Computed values

indium(III) selenide (No. 44), substitutional O on the Se site, crystallographic site 4d, (x, y, z) = (0, 0.35, 0.21); r2SCAN+rVV10 with HSE06 band edges; zero-phonon transition energy for electron capture by the q = +1 defect: 0.95 eV; relaxation energy E_rel (electron capture, initial charge +1): 0.55 eV; average phonon energy for electron capture in charge state +1: 18 meV; lower limit of the Huang-Rhys parameter for electron capture at q = +1: 30.0; configuration-coordinate crossing-point barrier for electron capture by the +1 charge state: 0.07 eV
lead diselenide (No. 205); MACE-MPA-0 (machine-learned potential) (remark: without LO-TO splitting); highest-frequency Γ mode without LO–TO splitting: 222 cm⁻¹
MnAl6Si4O19 (No. 11); r2SCAN+U; hole mass along the b-axis: 11 m_0
Tl3Bi2MnSe6 (No. 12); r2SCAN+rVV10; bulk resistivity times mean free path along the axis where the product is largest: 58.0 ×10⁻¹⁶ Ω m²; spin polarisation of the current: 78 %
Sc4SeS2 (R-3m), (10-14) surface; DFT-r2SCAN; WF: 2.67 eV
ScRhGa2(001) surface (No. 63), Ga termination above ScRh; DFT-r2SCAN; direction-averaged surface stress (tensile positive): 2.6 N/m
PdHf3S6 (No. 148); DFT-r2SCAN; interband contribution to ε2 at 0.5 eV: 14; interband contribution to ε2 at 0.75 eV: 11; interband contribution to ε2 at 1 eV: 9.9; interband contribution to ε2 at 1.25 eV: 10; interband contribution to ε2 at 1.5 eV: 12; interband contribution to ε2 at 2 eV: 7.2
Y2NiMnO6 (P21/c); r2SCAN+U; rms vibrational amplitude of Mn in the a direction at 298 K: 0.054 Å; √⟨u_b²⟩ of Mn at 298 K: 0.053 Å; root mean square atomic displacement (Mn, ∥ c, 298 K): 0.053 Å; rms vibrational amplitude of O in the a direction at 298 K: 0.073 Å; √⟨u_b²⟩ of O at 298 K: 0.071 Å; root mean square atomic displacement (O, ∥ c, 298 K): 0.073 Å